Computed values

According to HSE06 hybrid DFT, the 4f7/2 core orbital of tantalum in Ca₂Ta₂O₇ (Fd3̄m) has a binding energy from the valence band top of 24.12 eV.

According to HSE06 hybrid DFT, the P 2p3/2 core level of Sr3P6O6N8 (P-3) has a binding energy from the valence band top of 130.89 eV.

At the HSE06 hybrid DFT level, the Ga 2p3/2 core level of GaAl3N4 (Pm) shows a binding energy from the valence band top of 1111.98 eV.

According to r2SCAN meta-GGA, the 3d core orbital of cadmium in chalcopyrite CdGeP₂ (I4̄2d) (reference: cadmium, in space group 194) has a binding energy from the valence band top of 404.49 eV, a binding energy shift of -0.71 eV, an initial state part of the shift of -1.26 eV and a screening part of the shift of 0.55 eV.

At the r2SCAN meta-GGA level, the 1s core orbital of oxygen in ordered Hf₀.₇₅Zr₀.₂₅O₂ (I4̄2m) (reference: IrO2, in space group 136) shows a binding energy from the valence band top of 527.74 eV, a binding energy shift of -2.26 eV, an initial state part of the shift of -3.85 eV and a screening part of the shift of 1.59 eV.

According to r2SCAN meta-GGA, the 2p core orbital of silicon in Sm₂SiO₄Se (Pbcm) (reference: silicon, in space group 227) has a binding energy from the valence band top of 101.40 eV, a binding energy shift of 2.61 eV, an initial state part of the shift of 0.84 eV and a screening part of the shift of 1.77 eV.

At the HSE06 hybrid DFT level, the 2p3/2 core orbital of aluminum in ordered Ga₀.₅Al₀.₅N (Pmc2₁) shows a binding energy from the valence band top of 70.92 eV.

At the HSE06 hybrid DFT level, the 3d5/2 core orbital of yttrium in YScO₃ (Imma) shows a binding energy from the valence band top of 154.05 eV.

At the r2SCAN meta-GGA level, the 3d core orbital of barium in BaSeS₂ (P4̄2₁m) (reference: barium, in space group 229) shows a binding energy from the valence band top of 779.47 eV, a binding energy shift of -1.03 eV, an initial state part of the shift of -2.35 eV and a screening part of the shift of 1.32 eV.

According to HSE06 hybrid DFT, the 4f7/2 core orbital of tungsten in In₂WO₄ (P3̄m1) has a binding energy from the valence band top of 33.50 eV.

At the r2SCAN meta-GGA level, the 2p core orbital of scandium in ordered Sc₀.₁₂₅Ga₀.₈₇₅N (Cm) (reference: scandium, in space group 194) shows a binding energy from the valence band top of 397.63 eV, a binding energy shift of -0.67 eV, an initial state part of the shift of -2.81 eV and a screening part of the shift of 2.14 eV.

According to HSE06 hybrid DFT, the O 1s core level of MgZn7O8 (Cm) has a binding energy from the valence band top of 527.22 eV.

At the r2SCAN+U level, the 2p3/2 core orbital of magnesium in Mg₃NiO₄ (Pm3̄m) shows a binding energy from the valence band top of 49.14 eV.

At the r2SCAN+U level, the 2p3/2 core orbital of aluminum in inverse spinel NiAl₂O₄ (Imma) shows a binding energy from the valence band top of 74.09 eV.

According to r2SCAN meta-GGA, the 1s core orbital of oxygen in gamma-Bi₂MoO₆ (reference: IrO2, in space group 136) has a binding energy from the valence band top of 528.14 eV, a binding energy shift of -1.86 eV, an initial state part of the shift of -2.69 eV and a screening part of the shift of 0.83 eV.

At the HSE06 hybrid DFT level, the 2p3/2 core orbital of scandium in Sc₂S₃ (Fddd) shows a binding energy from the valence band top of 399.12 eV.

At the r2SCAN meta-GGA level, the 1s core orbital of oxygen in strontium hexaaluminate (SrAl₁₂O₁₉) (reference: IrO2, in space group 136) shows a binding energy from the valence band top of 529.30 eV, a binding energy shift of -0.70 eV, an initial state part of the shift of -3.42 eV and a screening part of the shift of 2.72 eV.

At the r2SCAN meta-GGA level, the 4f core orbital of hafnium in HfRhBi (F4̄3m) (reference: hafnium, in space group 194) shows a binding energy from the valence band top of 15.14 eV, a binding energy shift of 0.94 eV, an initial state part of the shift of 0.68 eV and a screening part of the shift of 0.25 eV.

At the r2SCAN meta-GGA level, the 3d core orbital of strontium in SrAg₂V₄O₁₂ (P4/nbm) (reference: strontium, in space group 225) shows a binding energy from the valence band top of 131.42 eV, a binding energy shift of -2.78 eV, an initial state part of the shift of -4.56 eV and a screening part of the shift of 1.78 eV.

At the r2SCAN meta-GGA level, the 3d core orbital of ruthenium in orthorhombic Ru₂Si₃ (reference: ruthenium, in space group 194) shows a binding energy from the valence band top of 279.93 eV, a binding energy shift of -0.07 eV, an initial state part of the shift of -0.61 eV and a screening part of the shift of 0.55 eV.

According to r2SCAN meta-GGA, the 4f core orbital of tantalum in AgTa(PO₄)₂ (C2/m) (reference: tantalum, in space group 229) has a binding energy from the valence band top of 25.90 eV, a binding energy shift of 4.30 eV, an initial state part of the shift of 2.27 eV and a screening part of the shift of 2.03 eV.

According to HSE06 hybrid DFT, the 2p3/2 core orbital of magnesium in wolframite-type MgWO₄ (P2/c) has a binding energy from the valence band top of 46.78 eV.

At the r2SCAN meta-GGA level, the 1s core orbital of oxygen in hexagonal Gd₂O₃ (reference: IrO2, in space group 136) shows a binding energy from the valence band top of 527.54 eV, a binding energy shift of -2.46 eV, an initial state part of the shift of -3.80 eV and a screening part of the shift of 1.34 eV.

At the HSE06 hybrid DFT level, the Ga 2p3/2 core level of InGaN2 (Pmc21) shows a binding energy from the valence band top of 1112.40 eV.

At the HSE06 hybrid DFT level, the 3d5/2 core orbital of arsenic in CuAu-I Ga₀.₅Al₀.₅As shows a binding energy from the valence band top of 39.77 eV.

According to r2SCAN meta-GGA, the O 1s core level of Lu2Sn2O7 (Fd-3m) (reference: IrO2, in space group 136) has a binding energy from the valence band top of 528.19 eV, a binding energy shift of -1.81 eV, an initial state part of the shift of -3.48 eV and a screening part of the shift of 1.66 eV.

According to HSE06 hybrid DFT, the 1s core orbital of oxygen in corundum-type In₂O₃ has a binding energy from the valence band top of 526.27 eV.

At the HSE06 hybrid DFT level, the 2p3/2 core orbital of sulfur in chalcopyrite AgGaS₂ shows a binding energy from the valence band top of 160.75 eV.

According to HSE06 hybrid DFT, the 4f7/2 core orbital of bismuth in Bi₄Ge₃O₁₂ (I4̄3d) has a binding energy from the valence band top of 155.37 eV.

At the HSE06 hybrid DFT level, the 2p3/2 core orbital of magnesium in Mg₂In₂Se₅ (P3̄m1) shows a binding energy from the valence band top of 49.31 eV.

At the HSE06 hybrid DFT level, the O 1s core level of Pb5As3O9Cl (P63/m) shows a binding energy from the valence band top of 527.39 eV.

At the HSE06 hybrid DFT level, the 3d5/2 core orbital of zirconium in 1T-ZrS₂ shows a binding energy from the valence band top of 179.25 eV.